Task: estimate the DFT (r2SCAN) result for SrYS₂ [P4/mmm, tetragonal].
Answer: enthalpy of formation -2.27 eV/atom

Q: What does r2SCAN+rVV10 give for KPrGeS₄ [P2₁, monoclinic]?
A: The enthalpy of formation is -1.48 eV/atom.

Task: estimate the DFT (r2SCAN) result for VMn₂Co₃Ge₃ [Ima2, orthorhombic].
Answer: enthalpy of formation -0.26 eV/atom

Q: What does DFT (r2SCAN) give for Ti₄CrGa₃ [I4/mmm, tetragonal]?
A: The enthalpy of formation is -0.36 eV/atom.

Q: What does r2SCAN+rVV10 give for CaFe3ZnAl [P2/m]?
A: The enthalpy of formation is -0.02 eV/atom.

Task: estimate the DFT (r2SCAN) result for ordered CoAs₀.₅P₀.₅ [Pmc2₁, orthorhombic].
Answer: enthalpy of formation -0.32 eV/atom

Task: estimate the DFT (r2SCAN) result for YSi2Ge2 [P-3m1].
Answer: enthalpy of formation -0.13 eV/atom

Q: What does PBEsol+D3 give for LaLuSe₃ [Pnma, orthorhombic] (remark: doubtful: it includes the strain energy of another functional's geometry)?
A: The enthalpy of formation is -1.96 eV/atom.

Q: What does DFT (PBEsol) give for MgW₅Se₈ [F-43m, cubic]?
A: The enthalpy of formation is -0.01 eV/atom.

Task: estimate the DFT (r2SCAN) result for Ti₂NbAl₃ [Cmmm, orthorhombic].
Answer: enthalpy of formation -0.43 eV/atom

Task: estimate the DFT (r2SCAN) result for NbVW [P4/nmm, tetragonal].
Answer: enthalpy of formation 0.00 eV/atom

Task: estimate the DFT (r2SCAN) result for RbScGeBr3Cl3 [P1].
Answer: enthalpy of formation -1.78 eV/atom

Task: estimate the DFT (r2SCAN) result for Fe₂Al₃Ti₅N₁₀ [P3m1, trigonal].
Answer: enthalpy of formation -1.47 eV/atom

Task: estimate the r2SCAN+U result for Rb₃Cu₂PdCl₉ [P-3m1, trigonal].
Answer: enthalpy of formation -1.34 eV/atom

Task: estimate the DFT-LDA result for ordered LiGeAs₀.₇₅P₀.₂₅ [R3m, rhombohedral] (remark: doubtful: it includes the strain energy of another functional's geometry).
Answer: enthalpy of formation -0.30 eV/atom

Q: What does PBEsol+D3(BJ) give for Cu₂HgPbTe₄ [I-42m, tetragonal] (remark: doubtful: it includes the strain energy of another functional's geometry)?
A: The enthalpy of formation is 0.05 eV/atom.